Crystal	Space group	Functional	Remark	Result
YPt2Cu3	Imm2	DFT (PBEsol)	-	unit cell volume 185.4 Å³; number of formula units Z 2
AgMnF6	P-1	hybrid DFT (HSE06)	-	cell volume (8 atoms) 109.0 Å³; volume per atom 13.62 Å³
Li2WS4	I-42m	r2SCAN+rVV10	-	cell volume 337.1 Å³; number of atoms in the cell 14; volume per atom 24.08 Å³
Li2WO4·H2O	Pna2_1	DFT (r2SCAN)	-	unit cell volume 508.0 Å³; number of atoms in the cell 40
TiMnAlGa	I4/mmm	MACE-MPA-0 (machine-learned potential)	-	unit cell volume (Z = 4) 236.8 Å³
Fe3PtPd4Ni4	Pmm2	EAM (force field)	-	cell volume 152.1 Å³; number of atoms in the cell 12
Cs3RbCu2P2	Pm	SevenNet-l3i5 (machine-learned potential)	doubtful: it relaxed to a cell whose proportions differ from the given one's by over 8%	conventional cell volume (8 atoms) 260.2 Å³
Rb2ZnH4	I4/mmm	DFT (PBEsol)	-	unit cell volume 218.7 Å³; number of atoms in the cell 14; volume per atom 15.62 Å³
CaPtGe	P2_13	r2SCAN+D3(BJ)+SOC	-	volume of the unit cell 263.9 Å³; number of atoms in the cell 12
InGaN2	R3m	DFT (PBE)	-	unit-cell volume (hexagonal axes) 166.7 Å³; number of formula units Z 3; volume per atom 13.89 Å³
Na4Ba2SrCaBi4	C2/m	SevenNet-0 (machine-learned potential)	-	unit cell volume 823.6 Å³; number of atoms in the cell 24
Cr2As	P4/nmm	DFT (PBEsol)	doubtful	cell volume V (6 atoms) 76.64 Å³; volume per atom 12.77 Å³